{"compound": "Ga3 Ir1 Ti2", "space_group": "P63/mmc, #194", "method": "DFT-r2SCAN", "electronic density of states N(E_F) with SO coupling [per eV per atom]": 0.45}
{"compound": "Mn3 Ru1 Ta4", "space_group": "Pmmm, #47", "method": "DFT-r2SCAN", "electronic density of states N(E_F) with SO coupling [per eV per atom]": 0.26, "cohesion energy calculated with SO coupling [eV atom⁻¹]": 5.94}
{"compound": "Ir1 Sr2 Zn7", "space_group": "P-4m2, #115", "method": "DFT-r2SCAN", "electronic density of states N(E_F) with SO coupling [per eV per atom]": 0.51}
{"compound": "Au1 Pt1 Zn2", "space_group": "Cmmm, #65", "method": "DFT-r2SCAN", "electronic density of states N(E_F) with SO coupling [per eV per atom]": 0.26}